Computed values

When Li on Sr's site in Sr6Sc2Al4O15 (C2) (site 4c at 0.17 0.53 0.5) is calculated with r2SCAN with HSE06 band edges, the number of unpaired electrons in the +1 charge state is 0.00, the number of unpaired electrons in the 0 charge state is 1 and the number of unpaired electrons in the -1 charge state is 0.00.

When NaSr3Be3(BO3)3F4 (R3m) (at 300 K) is calculated with r2SCAN, the median phonon mean free path for heat conduction is 8.6 nm, the median phonon group velocity (heat-carrying modes) is 2.9 km/s and the median lifetime of heat-carrying phonons is 3.0 ps.

We ran r2SCAN on Al20Si4P15 (Pmma) and found that its formation enthalpy is -0.50 eV/atom.

We ran r2SCAN+rVV10 on Cu2CdGeTe3S (Cm) and found that its formation enthalpy is -0.26 eV/atom.

When V8BaO16 (P-1) is calculated with r2SCAN+U, the volume per atom is 11.7 Å^3/atom.

We ran DD-r2SCANH with spin-orbit coupling on Ga4Se3S (P63mc) and found that its lowest direct band-to-band transition energy minus band gap in DD-r2SCANH is 0.03 eV.

When PtCa2 (Fm-3m) is calculated with r2SCAN, the plasma energy is 2.65 eV, the square root of the mean-square Fermi velocity is 5.89 ×10⁵ m/s and the product of resistivity and mean free path is 42.1 ×10⁻¹⁶ Ω m².

We ran r2SCAN+rVV10 on non-crystalline Sb56Te44 (remark: a learned potential made the glass) and found that its harmonic lattice specific heat C_V at 500 K is 0.199 J/(g K) and its harmonic lattice specific heat C_V at 600 K is 0.200 J/(g K).

When Sn2Ca (Cmcm) is calculated with HSE06, the volume per atom is 27.6 Å^3/atom.

We ran r2SCAN on InIrRh2B (P4/mmm) and found that its mean ε2 over 800–2500 nm (interband only, no Drude term) is 20.

We ran r2SCAN+rVV10 with HSE06 band edges on the Ge3N4(10-10)/CaZn2As2(10-11) heterojunction and found that its barrier height for holes going from the film to the substrate is -2.05 eV and its barrier height for electrons going from the substrate to the film is 0.560 eV.

We ran PBEsol on Sn3Al3Cu4 (P3m1) (remark: doubtful) and found that its average DOS within approximately ±0.2 eV of the Fermi level is 0.269 states/eV per atom.